Crystal	Symmetry	Theory	Remark	E_f [eV/atom]
Ni2CuSi	No. 225	DFT (r2SCAN)	-	-0.33
YSc2N3	No. 63	WC	doubtful: it includes the strain energy of another functional's geometry	-1.87